cubic InSb(110) with a tetragonal MoSi₂(001) overlayer by r2SCAN+rVV10 -> shortest distance across 2.62 Å, interface dipole 0.29 eV
tetragonal CdZnTe₂(100) [zincblende (110)] with a bcc W(110) overlayer by r2SCAN+rVV10 -> shortest distance across 2.78 Å, interface dipole 1.23 eV
hexagonal GaN(112̄0) with a cubic ZnAl₂O₄(111) overlayer by r2SCAN+rVV10 -> shortest distance across 1.78 Å
rock-salt MgO(100) with a cubic TaIr₃(100) overlayer by r2SCAN+rVV10 -> shortest distance across 2.27 Å, interface dipole 2.68 eV
orthorhombic Au₂O₃(010) with a cubic LaRu₂(110) overlayer by r2SCAN+rVV10 -> shortest distance across 1.97 Å, interface dipole -3.29 eV
Fm-3m VN(100) on F-43m CdSe(100) by r2SCAN+rVV10 -> shortest distance across 2.38 Å, interface dipole -0.57 eV
orthorhombic CaTiO₃(001) with a tetragonal TaO₂(100) overlayer by r2SCAN+rVV10 -> shortest distance across 1.82 Å, interface dipole 1.47 eV
R-3m PtCoO2(0001) on I-42d CuBSe2(110) by r2SCAN+rVV10 -> shortest distance across 2.01 Å, interface dipole 0.82 eV
orthorhombic Sr₃GeO(100) with a fcc Th(110) overlayer by r2SCAN+rVV10 -> shortest distance across 3.21 Å, interface dipole 1.21 eV
cubic SrO(100) with a hexagonal V₂AlC(0001) overlayer by r2SCAN+rVV10 -> shortest distance across 2.26 Å, interface dipole 3.89 eV
Fm-3m Co(111) on I-42d CuBS2(103) by r2SCAN+rVV10 -> shortest distance across 2.17 Å, interface dipole 0.56 eV
cubic Li₂Te(111) with a cubic V₃Sn(111) overlayer by r2SCAN+rVV10 -> shortest distance across 2.75 Å, interface dipole 1.48 eV
P3121 GeO2(10-11) on Fm-3m Cs2PbCl6(100) by r2SCAN+rVV10 -> shortest distance across 2.88 Å
orthorhombic Ta₃N₅(001) with a cubic Si(111) overlayer by r2SCAN+rVV10 -> shortest distance across 1.81 Å
orthorhombic CoAsS(120) with an orthorhombic Cu₃Sn(001) overlayer by r2SCAN+rVV10 -> shortest distance across 2.25 Å, interface dipole -0.13 eV
ε-GaSe(0001) with a cubic HfN(100) overlayer by r2SCAN+rVV10 -> shortest distance across 2.81 Å, interface dipole -2.01 eV
tetragonal BPO₄(100) with a hexagonal LaCu₂(101̄0) overlayer by r2SCAN+rVV10 -> shortest distance across 1.97 Å, interface dipole -2.30 eV
rhombohedral BaSiF₆(101̄0) with a c-BN(100) overlayer by r2SCAN+rVV10 -> shortest distance across 2.66 Å
zircon-type HfSiO₄(100) with an orthorhombic Nb₂B₃(010) overlayer by r2SCAN+rVV10 -> shortest distance across 2.33 Å, interface dipole 0.50 eV
orthorhombic Y₃TaO₇(100) with a L12 VRh₃(110) overlayer, lattice match 2 by r2SCAN+rVV10 -> shortest distance across 1.85 Å, interface dipole 1.74 eV
orthorhombic YF₃(010) with a tetragonal TiH₂(112) overlayer by r2SCAN+rVV10 -> shortest distance across 2.12 Å, interface dipole 0.949 eV
orthorhombic Bi₂TeO₅(100) with a hexagonal Mg(0001) overlayer by r2SCAN+rVV10 -> shortest distance across 2.03 Å, interface dipole 0.696 eV
Fm-3m ZrB12(110) on Ia-3 Y2O3(110) by r2SCAN+rVV10 -> shortest distance across 1.48 Å, interface dipole 2.18 eV
hexagonal WS₂(0001) with a hexagonal ScB₂(0001) overlayer by r2SCAN+rVV10 -> shortest distance across 2.59 Å, interface dipole -0.43 eV
tetragonal AgInSe₂(101) with a cubic AuZn(110) overlayer by r2SCAN+rVV10 -> shortest distance across 2.51 Å, interface dipole 0.06 eV
orthorhombic InGaN₂(100) [wurtzite (11-20)] with an α-Pt₂Si(112) overlayer by r2SCAN+rVV10 -> shortest distance across 1.75 Å, interface dipole 1.22 eV
orthorhombic BaCu₂Se₂(100) with a cubic TiN(100) overlayer by r2SCAN+rVV10 -> shortest distance across 1.86 Å, interface dipole -1.45 eV
P63/mmc C(0001) on C2/c Y2SiO5(20-1) by r2SCAN+rVV10 -> shortest distance across 2.68 Å, interface dipole -0.50 eV
P63/mcm Ti5Si3(10-10) on Fm-3m Li3Sb(110) by r2SCAN+rVV10 -> shortest distance across 2.51 Å, interface dipole -0.125 eV
SiC(110) [F4̄3m] with a fcc Rh(110) overlayer by r2SCAN+rVV10 -> shortest distance across 2.06 Å, interface dipole -0.86 eV
I4/mmm WSi2(110) on R-3c Ga2O3(0001) by r2SCAN+rVV10 -> shortest distance across 1.76 Å, interface dipole -0.25 eV
I41md NbAs(001) on F-43m BP(110) by r2SCAN+rVV10 -> shortest distance across 2.13 Å